At the PBE0 level, MgHfIrAl in F-43m shows a unit cell volume (Z = 4) of 259.9 Å³ and a volume per atom of 16.25 Å³.

According to vdW-DF2, LaTa2Si2C in P4/mmm has a unit cell volume of 112.2 Å³, a number of atoms in the cell of 6 and a volume per atom of 18.70 Å³.

At the r2SCAN level, Hg2MgZnSe4 in Aem2 shows a volume of the unit cell of 859.3 Å³ and a number of formula units Z of 4.

At the HSE06 level, CuInO3 in Pnma shows a cell volume of 204.8 Å³ and a number of formula units Z of 4.